Compound  Symmetry  Functional  Remark  Result
In<sub>5</sub>Ga<sub>2</sub>P<sub>3</sub>As<sub>4</sub>  R3m  PET-OMAD-S (machine-learned potential)  -  unit-cell volume (hexagonal axes, Z = 3) 1069 Å³; volume per atom 25.46 Å³
LaY<sub>3</sub>Al<sub>4</sub>O<sub>12</sub>  Im-3m  MACE-MPA-0+D3(BJ) (machine-learned potential)  -  unit-cell volume (Z = 2) 409.6 Å³
Hf3NiPt2Al3  P-62m  DFT-r2SCAN  -  unit-cell volume 150.8 Å³; number of formula units Z 1
Cs<sub>2</sub>TeBrClF<sub>4</sub>  P-1  DFT-r2SCAN  -  unit-cell volume 506.7 Å³; number of atoms in the cell 18
Nb<sub>3</sub>SeS<sub>5</sub>  R3  rVV10  -  unit-cell volume (hexagonal axes, 27 atoms) 550.4 Å³; volume per atom 20.39 Å³
HfTaSi<sub>2</sub>  Immm  DFT-PBE  -  unit-cell volume (Z = 2) 133.8 Å³
Sc4SeN3  Pm-3m  DFT-PBEsol  -  unit-cell volume (8 atoms) 106.6 Å³
YFeB  P4/nmm  MACE-MPA-0 (machine-learned potential)  -  unit-cell volume 96.93 Å³; number of formula units Z 2
Na<sub>3</sub>In<sub>2</sub>Sn  I4<sub>1</sub>/amd  DFT-r2SCAN  -  unit-cell volume 612.2 Å³; number of formula units Z 4
Pd<sub>5</sub>Ni  P4/mmm  DFT-r2SCAN  -  unit-cell volume (6 atoms) 85.78 Å³
Sc2AlAs3  P-6m2  SevenNet-l3i5 (machine-learned potential)  -  unit-cell volume 122.4 Å³; number of formula units Z 1
Mg<sub>3</sub>RhAg<sub>2</sub>  P4/mmm  AM05  -  unit-cell volume (6 atoms) 100.0 Å³; volume per atom 16.67 Å³
Rh<sub>2</sub>As<sub>2</sub>TeSe  P2<sub>1</sub>  PET-OMAD-S (machine-learned potential)  -  unit-cell volume 221.6 Å³; number of formula units Z 2; volume per atom 18.47 Å³
CaLaCoGa  F-43m  DFT (LDA)  not the ground state; doubtful  unit-cell volume 335.8 Å³; number of atoms in the cell 16
GeSbCl  Pnnm  r²SCAN+D4  -  unit-cell volume (Z = 4) 346.4 Å³
Rb<sub>3</sub>Au<sub>4</sub>  Cmcm  DFT-PBEsol  -  unit-cell volume (Z = 4) 847.8 Å³
AlNb<sub>2</sub>Mo<sub>2</sub>W  Cm  HSEsol  -  unit-cell volume (Z = 4) 379.8 Å³
CeIrAl<sub>4</sub>Ga<sub>2</sub>  P4/mmm  DFT-r2SCAN  -  unit-cell volume 146.1 Å³; number of atoms in the cell 8; volume per atom 18.26 Å³
PtGe  P-3m1  PET-MAD-S 1.6 (machine-learned potential)  -  unit-cell volume (8 atoms) 161.6 Å³
Pb<sub>3</sub>S<sub>2</sub>Cl<sub>2</sub>  C2/m  mBEEF  -  unit-cell volume (Z = 2) 453.1 Å³
WNi<sub>7</sub>  I4/mmm  DFT-PBEsol  -  unit-cell volume 175.3 Å³; number of formula units Z 2
Ni<sub>4</sub>CuSn  C2/m  DFT-PBEsol  -  unit-cell volume 143.3 Å³; number of atoms in the cell 12; volume per atom 11.94 Å³
CrCo<sub>8</sub>  I4/mmm  DFT-PBEsol  doubtful  unit-cell volume 185.8 Å³; number of atoms in the cell 18
MgPd<sub>5</sub>P  P4/mmm  PET-OMat-S (machine-learned potential)  -  unit-cell volume 108.0 Å³; number of atoms in the cell 7